First-principles data

MnIn5Br8 (space group R3m)
functional: r2SCAN+U+rVV10 shifted to the HSE06 gap
real part of the refractive index at 589 nm with the electric field perpendicular to c: 1.89
refractive index at 589 nm for light polarized along c: 2.22

VMnFeIn (space group F-43m), on the lattice of VMnFeAl
functional: DFT (r2SCAN)
remark: doubtful
density of states N(E) averaged over approximately E_F ± 0.2 eV: 0.828 states/eV per atom
average electron speed at the Fermi level: 2.289 10⁵ m/s
spin polarization near E_F: -30.77 %
maximum atom-resolved spin moment: 3.260 μ_B

Na2Zn2O3 (space group P43212), neutral vacant Na site, Na-rich
functional: DFT (r2SCAN)
E_f (unrelaxed): 4.02 eV

Cd2Zn3Se2Te3 (space group R3m)
functional: DFT (PBEsol)
B_0: 50 GPa

TiPd2Cu (space group I4/mmm), on the lattice of HfPd2Cu
functional: optB88-vdW
density of states N(E) averaged over approximately E_F ± 0.2 eV: 0.561 states/eV per atom
average electron speed at the Fermi level: 3.679 10⁵ m/s

C4H7K3O12P2 (space group P-1)
functional: r2SCAN+rVV10
electron band mass: 6.70 m₀

SrTlAlSe4 (space group P4/nbm)
functional: DFT-LDA
calculated E_g: 0.44 eV

BiCuS2 (space group Pnma), N substitutional on S, site 4c at 0.38 0.25 0.68, in the growth that favours it most
functional: r2SCAN+rVV10 with HSE06 band edges
remark: further charges may be stable
formation energy for E_F in the middle of the band gap: 2.49 eV

KLuGeS4 (space group P21)
functional: hybrid DFT (HSE06)
calculated minimum direct band gap: 3.57 eV
calculated band gap with SOC: 3.51 eV

Ti3Si (space group P42/n), at 300 K
functional: DFT (r2SCAN)
percentage ratio of third-order to harmonic forces under classical thermal sampling: 14
percentage share of four-phonon interactions in the scattering of heat-conducting phonons: 4
Wigner coherence term as a percentage of total κ_L: 4

Mn2Ru3Ga4 (space group P-3m1)
functional: DFT (r2SCAN)
atomic volume: 13.9 Å3/atom

RbPbPS4 (space group P212121)
functional: r2SCAN+rVV10
distance to the convex hull: 0.0 meV atom⁻¹
cohesive energy: 3.66 eV per atom
density ρ: 4.04 g/cc
spin-orbit-corrected formation energy per atom: -0.798 eV per atom
experiment: RbPbPS4 (phase not stated): density 4.053 g/cm³ (153 K, X-ray density, below the 182-184 K transition)

NiVO3 (space group P-1)
functional: r2SCAN+U
lattice vibrational free energy at 50 K: 71 meV atom⁻¹
lattice vibrational free energy at 100 K: 70 meV atom⁻¹
lattice vibrational free energy at 200 K: 64 meV atom⁻¹
lattice vibrational free energy at 298 K: 50 meV atom⁻¹
lattice vibrational free energy at 600 K: -26 meV atom⁻¹
lattice vibrational free energy at 1000 K: -182 meV atom⁻¹

SiC2N4 (100)/RbLuS2 (0001) interface
functional: r2SCAN+rVV10
ideal work of separation: 0.387 J m⁻²
shortest interatomic distance across the interface: 2.95 Å
interface dipole potential step ΔV: 4.31 eV

BaAuVTe3 (space group P21/m)
functional: hybrid DFT (HSE06)
calculated E_g: 0.00 eV

C8H6N2O2Se4 (space group P-1)
functional: rVV10
remark: doubtful
electron band mass: 0.79 m₀

Sr2RhSbO6 (space group P21/c)
functional: DFT (r2SCAN)
electron band mass: 1.40 m₀

SrCaAs2O7 (space group P-1)
functional: hybrid DFT (HSE06)
optical dielectric constant: 2.89
RI: 1.70
birefringence: 0.034
sub-bandgap reflectance: 0.067
α_el: 14.2 Å³ per formula unit

La2YCuO6 (space group P2/m)
functional: LDA+U
remark: doubtful: it includes the strain energy of another functional's geometry
mixing enthalpy with respect to P2/m La3CuO6 and P2/m Y3CuO6: 38.16 meV atom⁻¹

Na3US4 (space group Cmmm)
functional: r2SCAN shifted to the HSE06 gap
long-wavelength refractive index: 2.20
optical dielectric constant: 4.83
refractive index at 589 nm: 2.33
zero-frequency electronic birefringence Δn(0): 0.270
Δn at 589 nm: 0.336
optical absorption edge at 1 μm⁻¹ (direct transitions only): 2.80 eV

WMoSeS3 (space group P-6m2)
functional: r2SCAN+rVV10
elastic shear modulus: 40.1 GPa
elastic modulus (E): 97.5 GPa
transverse contraction ratio: 0.22
density ρ: 6.73 g/cc
bulk modulus −V(∂P/∂V): 40.3 GPa
A_U: 5.5

Pu7AsBr12 (space group R-3)
functional: r2SCAN+U
density of states at the Fermi level: 0.60 per eV per atom

Sr2Au4Al3Sn (space group P-4m2)
functional: DFT (r2SCAN)
partial DOS of Sr 4d states at E_F per eV and Sr atom: 0.43
partial DOS of Au 5d states at E_F per eV and Au atom: 0.083
partial DOS of Al 3p states at E_F per eV and Al atom: 0.48
partial DOS of Sn 5s states at E_F per eV and Sn atom: 0.044
partial DOS of Sn 5p states at E_F per eV and Sn atom: 0.25

Cs2CuMnCl6 (space group I4/mmm)
functional: SevenNet-0 (machine-learned potential)
atomic volume: 28.6 Å3/atom

KInO2 (space group P-3m1)
functional: DFT (PBEsol)
B_0: 92 GPa

BiSc2IrO8 (space group Cmmm), (010) surface, ending in 2 O over BiSc2IrO4
functional: DFT (r2SCAN)
shift of the outer O atoms toward the vacuum, relative to the slab midplane: 0.04 Å

Ge2MoO6 (space group I41md)
functional: r2SCAN+U
enthalpy of formation: -1.92 eV per atom

Li2MgCdP2 (space group P-4m2)
functional: DFT (r2SCAN)
hole conductivity effective mass (directional harmonic mean): 0.324 m₀
VRH shear modulus G: 43.06 GPa
E_VRH: 103.6 GPa
elastic tensor component C11: 117.3 GPa
elastic tensor component C12: 27.60 GPa

RhNiAl2 (space group Cmmm)
functional: HSE03
remark: doubtful: it relaxed to a cell whose proportions differ from the given one's by over 8%
B_0: 190 GPa

V4C3 (space group R-3m), (11-20) surface, 4.3 Å film
functional: DFT (r2SCAN)
mean NN distance: 1.930 Å
vertical distance between the film's topmost and bottommost nuclei: 3.015 Å
shortest nearest-neighbor distance: 1.852 Å

SrNi2Si2 (space group Fddd)
functional: DFT (r2SCAN)
width of the energy range where the principal components of Re ε differ in sign: 0.00 eV
interband ε_2 averaged over 800–2500 nm: 34

Li2YNpF8 (space group I-4), Mössbauer hyperfine parameters of 237Np
functional: DFT (r2SCAN)
Np IS vs. NpAl2: 36 mm/s